| crystal | symmetry | theory | remark | result |
|---|---|---|---|---|
| Ti2MnAl | Fm-3m, No. 225 | r2SCAN | - | volume of the unit cell 232.8 Å³; number of atoms in the cell 16 |
| Sc2Au6In | C2/m, No. 12 | r2SCAN | - | volume of the unit cell 334.4 Å³; number of atoms in the cell 18 |
| InAlAsSb | Pmm2, No. 25 | PET-OMat-S (machine-learned potential) | - | volume of the unit cell 118.7 Å³; number of atoms in the cell 4 |
| CaHg2ZnS4 | P3m1, No. 156 | PBEsol | - | volume of the unit cell 198.9 Å³; number of formula units Z 1; volume per atom 24.86 Å³ |
| huntite-type gadolinium ferroborate | - | revPBE+D3 | D3 may have made this false | volume of the unit cell (hexagonal axes) 612.6 Å³; number of atoms in the cell 60; volume per atom 10.21 Å³ |
| VCoSi | F-43m | PET-OMat-S (machine-learned potential) | - | volume of the unit cell 159.3 Å³; number of atoms in the cell 12 |
| MgTi2CuZn2CdSi2 | Amm2, No. 38 | PET-MAD-S 1.6 (machine-learned potential) | - | volume of the unit cell 282.2 Å³; number of atoms in the cell 18 |
| YAl | Pm-3m, No. 221 | vdW-DF-cx | - | volume of the unit cell 45.66 Å³; number of formula units Z 1 |
| CTe2 | Pnma | PET-MAD-S 1.6+D3(BJ) (machine-learned potential) | - | volume of the unit cell 401.6 Å³; number of formula units Z 4 |
| Ni3Ga | Fm-3m, No. 225 | LDA | - | volume of the unit cell 171.1 Å³; number of formula units Z 4 |
| Al2B2P2O11 | Cm, No. 8 | PBE | - | volume of the unit cell (34 atoms) 751.1 Å³; volume per atom 22.09 Å³ |
| MnPd5Si | P4/mmm | r2SCAN | - | volume of the unit cell (Z = 1) 105.1 Å³ |
| ScAsS | P4/nmm | PBEsol | - | volume of the unit cell (Z = 2) 105.6 Å³ |
| Ca4AuSb3 | Fdd2, No. 43 | r2SCAN | - | volume of the unit cell 2088 Å³; number of formula units Z 8 |
| SiB2O5 | P1 | r2SCAN | - | volume of the unit cell 108.6 Å³; number of formula units Z 1; volume per atom 13.57 Å³ |
| Li4AgNI2 | Immm | r2SCAN | - | volume of the unit cell 340.4 Å³; number of atoms in the cell 16 |
| Al2Cu | Immm, No. 71 | PBEsol | - | volume of the unit cell (Z = 2) 85.66 Å³ |
| In2SbAs | P-6m2 | PET-MAD-S 1.6 (machine-learned potential) | - | volume of the unit cell 309.1 Å³; number of atoms in the cell 12 |
| AuScO3 | C2/c, No. 15 | PBE | - | volume of the unit cell (Z = 4) 267.1 Å³ |
| Cd5Zn3Se6Te2 | R3m, No. 160 | r²SCAN+D3(BJ) | - | volume of the unit cell (hexagonal axes) 1319 Å³; number of formula units Z 3 |
| rock-salt vanadium(IV) carbide | - | SCAN | - | volume of the unit cell (8 atoms) 71.18 Å³ |
| 4H-carborundum | P63mc, No. 186 | WC | - | volume of the unit cell (Z = 4) 84.06 Å³; volume per atom 10.51 Å³ |
| Ba2TiTaO6 | P4/mmm | PBEsol | - | volume of the unit cell 130.7 Å³; number of formula units Z 1 |
| MoCu4 | I4/mmm, No. 139 | PBEsol | - | volume of the unit cell (Z = 2) 121.4 Å³ |
| Mo2Cu3Ni3 | P-6m2, No. 187 | MACE-MPA-0 (machine-learned potential) | - | volume of the unit cell 100.5 Å³; number of formula units Z 1 |
| Mg2HgSeTe2 | I-4m2, No. 119 | MACE-MPA-0 (machine-learned potential) | - | volume of the unit cell (Z = 2) 395.0 Å³ |
| YPd3Al2 | P63/mmc | r²SCAN+rVV10 | - | volume of the unit cell (12 atoms) 203.9 Å³ |
| TaWCo6 | P-6m2 | LDA | - | volume of the unit cell 88.38 Å³; number of formula units Z 1 |
| alpha-ditantalum carbide | P-3m1, No. 164 | SevenNet-0 (machine-learned potential) | - | volume of the unit cell (3 atoms) 42.08 Å³ |
| K2NaTlSb2 | Ibam, No. 72 | PBE | - | volume of the unit cell 871.9 Å³; number of formula units Z 4; volume per atom 36.33 Å³ |
| CsRb4 | C2/m, No. 12 | PBE | - | volume of the unit cell 966.7 Å³; number of formula units Z 2 |
| LiInH4 | I41/a, No. 88 | r²SCAN+rVV10 | - | volume of the unit cell (24 atoms) 262.3 Å³ |